Computed values

rhombohedral La<sub>3</sub>Ni<sub>8</sub>Cu [R3m]; r²SCAN; perceptual lightness L*: 79; colour parameter a*: 0.00; CIELAB b* (+ yellow, − blue): 2; CIE 1976 a,b chroma: 2
rhombohedral BaZrSb<sub>2</sub> [R-3m]; r2SCAN+rVV10; perceptual lightness L*: 64; colour parameter a*: 5; CIELAB b* (+ yellow, − blue): -8; CIE 1976 a,b chroma: 9
orthorhombic Rh<sub>3</sub>PdSn<sub>2</sub> [Pmc2<sub>1</sub>]; r²SCAN; perceptual lightness L*: 79; colour parameter a*: 1; CIELAB b* (+ yellow, − blue): 4; CIE 1976 a,b chroma: 4
tetragonal SmIr<sub>4</sub>B<sub>4</sub> [P4<sub>2</sub>/n]; r²SCAN; perceptual lightness L*: 75; colour parameter a*: -1; CIELAB b* (+ yellow, − blue): 3; CIE 1976 a,b chroma: 3
tetragonal BaPd<sub>2</sub>In<sub>2</sub> [I4/mmm]; r²SCAN; perceptual lightness L*: 84; colour parameter a*: -3; CIELAB b* (+ yellow, − blue): 37; CIE 1976 a,b chroma: 37
orthorhombic SrMg<sub>5</sub>Pd<sub>2</sub> [Immm]; r²SCAN; perceptual lightness L*: 91; colour parameter a*: -2; CIELAB b* (+ yellow, − blue): 8; CIE 1976 a,b chroma: 8
rhombohedral Ti<sub>2</sub>Se<sub>2</sub>S [R-3m]; r2SCAN+rVV10; perceptual lightness L*: 68; colour parameter a*: 1; CIELAB b* (+ yellow, − blue): -1; CIE 1976 a,b chroma: 1
rhombohedral Sc<sub>4</sub>Ir<sub>2</sub>Al [R-3m]; r²SCAN; perceptual lightness L*: 71; colour parameter a*: -1; CIELAB b* (+ yellow, − blue): 4; CIE 1976 a,b chroma: 4
orthorhombic Y<sub>2</sub>AuS [Cmcm]; r²SCAN; perceptual lightness L*: 77; colour parameter a*: -1; CIELAB b* (+ yellow, − blue): 23; CIE 1976 a,b chroma: 23
hexagonal ZrCo<sub>6</sub>Ge<sub>6</sub> [P6/mmm]; r²SCAN; perceptual lightness L*: 74; colour parameter a*: -1; CIELAB b* (+ yellow, − blue): 0.00; CIE 1976 a,b chroma: 1
tetragonal NiPd<sub>2</sub> [I4/mmm]; r²SCAN; perceptual lightness L*: 86; colour parameter a*: 0.00; CIELAB b* (+ yellow, − blue): 5; CIE 1976 a,b chroma: 5
monoclinic Pd<sub>2</sub>SbTe<sub>2</sub> [C2/m]; r²SCAN; perceptual lightness L*: 85; colour parameter a*: 0.00; CIELAB b* (+ yellow, − blue): 2; CIE 1976 a,b chroma: 2
cubic MgPtAs [F-43m]; r²SCAN; perceptual lightness L*: 64; colour parameter a*: 12; CIELAB b* (+ yellow, − blue): 0.00; CIE 1976 a,b chroma: 12
orthorhombic LaRuGe<sub>2</sub> [Pnma]; r²SCAN; perceptual lightness L*: 74; colour parameter a*: 2; CIELAB b* (+ yellow, − blue): 3; CIE 1976 a,b chroma: 4
monoclinic Mg<sub>4</sub>Zn<sub>3</sub>Ga<sub>4</sub> [P2/m]; r²SCAN; perceptual lightness L*: 91; colour parameter a*: -2; CIELAB b* (+ yellow, − blue): 4; CIE 1976 a,b chroma: 4
hexagonal SrNiZn [P-6m2]; r²SCAN; perceptual lightness L*: 79; colour parameter a*: 4; CIELAB b* (+ yellow, − blue): -4; CIE 1976 a,b chroma: 5